Al₂Ti₅ in C2/m; PBEsol; lowest optical phonon at the zone centre (negative if imaginary): 158.5 cm⁻¹
CuNi₅Co₂ in Immm; r2SCAN; absorption of a small sphere in water (400 to 700 nm): 13 μm²/μm³; absorption of a small sphere in water (700 to 1350 nm): 3.3 μm²/μm³